Calculated properties

Within PBEsol, PdPt₃Ge₄ (Pm) is found to have a volume of the unit cell (8 atoms) of 128.8 Å³.

Y2Cu3Ga2 (C2/m) was studied in r2SCAN+SOC, where its volume of the unit cell (Z = 2) equals 249.3 Å³.

AgSi2BP4 (I-4) was studied in HSEsol, where its volume of the unit cell (16 atoms) equals 268.3 Å³.

Within PET-OMat-S (machine-learned potential), NiHfP (P6₃/mmc) is found to have a volume of the unit cell of 87.14 Å³ and a number of atoms in the cell of 6.

Y3CuGeS7 (P63) was studied in r2SCAN, where its volume of the unit cell (Z = 2) equals 491.3 Å³.

Cd₄As₂Br₃ (Pa-3) was studied in r2SCANh, where its volume of the unit cell equals 2073 Å³, its number of formula units Z equals 8 and its volume per atom equals 28.79 Å³.

AlZn₅ (P6₃/mmc) was studied in r2SCAN, where its volume of the unit cell equals 175.1 Å³ and its number of atoms in the cell equals 12.

CuW (Pm-3m) was studied in EAM (force field), where its volume of the unit cell equals 28.05 Å³, its number of formula units Z equals 1 and its volume per atom equals 14.03 Å³.

Ga₅PbP₄ (R3m) was studied in LDA, where its volume of the unit cell (hexagonal axes) equals 634.9 Å³ and its number of atoms in the cell equals 30.

Sn₂TiO₆ (Cm) was studied in r2SCAN, where its volume of the unit cell equals 221.6 Å³ and its number of atoms in the cell equals 18.

aluminum phosphate-34 (R-3) was studied in r2SCAN, where its volume of the unit cell (hexagonal axes, 108 atoms) equals 2467 Å³.

Within r2SCAN, Sn₃In₅Pd₆ (Cm) is found to have a volume of the unit cell of 589.6 Å³ and a number of atoms in the cell of 28.

Tl₃SbTe₃ (R3m) was studied in r2SCAN+rVV10, where its volume of the unit cell (hexagonal axes) equals 744.2 Å³ and its number of atoms in the cell equals 21.

Cs2LiInCl6 (P4/mmm) was studied in PBEsol, where its volume of the unit cell (Z = 1) equals 280.1 Å³.

Nb₃TaB₂C₂ (Cm) was studied in HSE06, where its volume of the unit cell equals 172.2 Å³ and its number of formula units Z equals 2.

Within rVV10, SbS₂ (C2/m) is found to have a volume of the unit cell of 590.9 Å³, a number of atoms in the cell of 24 and a volume per atom of 24.62 Å³.

orthorhombic iron ditelluride was studied in vdW-DF-cx, where its volume of the unit cell equals 124.0 Å³, its number of formula units Z equals 2 and its volume per atom equals 20.66 Å³.

Within PBEsol, InZn₂SiAs₄ (Fmm2) is found to have a volume of the unit cell (32 atoms) of 736.1 Å³.

Within r2SCAN, Ta₈CsB₂Te₈ (P4/m) is found to have a volume of the unit cell (Z = 1) of 507.1 Å³.

Within PBEsol, CdMg3Zn2Te6 (Cm) is found to have a volume of the unit cell of 760.1 Å³, a number of atoms in the cell of 24 and a volume per atom of 31.67 Å³.

Within HSE06, AuSr₂N (R3m) is found to have a volume of the unit cell (hexagonal axes, 12 atoms) of 294.2 Å³.

Zn₂₄S₂₃ (Pm) was studied in LDA, where its volume of the unit cell equals 870.0 Å³, its number of atoms in the cell equals 47 and its volume per atom equals 18.51 Å³.

Within r2SCAN, Sn₄NiCoPd (P1) is found to have a volume of the unit cell of 130.2 Å³ and a number of formula units Z of 1.

Within PET-OMAD-S (machine-learned potential), In2GaN2Sb (P3m1) is found to have a volume of the unit cell of 221.0 Å³ and a number of formula units Z of 2.

Sn₃Co₆MnZr₂ (Immm) was studied in PET-OMat-S (machine-learned potential), where its volume of the unit cell equals 358.0 Å³ and its number of atoms in the cell equals 24.

Within r2SCAN, Ta₂TlRbO₆ (Imma) is found to have a volume of the unit cell (Z = 4) of 608.8 Å³.

Within PET-OMat-S (machine-learned potential), cubic perovskite lanthanum aluminate is found to have a volume of the unit cell (Z = 1) of 55.31 Å³ and a volume per atom of 11.06 Å³.

GaMn₃ (Fm-3m) was studied in r2SCAN (remark: not the ground state), where its volume of the unit cell (16 atoms) equals 233.8 Å³.

ordered In₁.₅Al₀.₅S₃ (I4₁/amd) was studied in HSE06, where its volume of the unit cell (80 atoms) equals 1803 Å³.

Within AM05, PdSe (palladium(II) selenide) (P4₂/mbc) is found to have a volume of the unit cell of 938.9 Å³ and a number of atoms in the cell of 48.

Within HSE06, B19′ PdTi is found to have a volume of the unit cell (4 atoms) of 61.44 Å³ and a volume per atom of 15.36 Å³.

Al₂GaAs₃ (P3m1) was studied in MS2, where its volume of the unit cell (Z = 1) equals 137.8 Å³.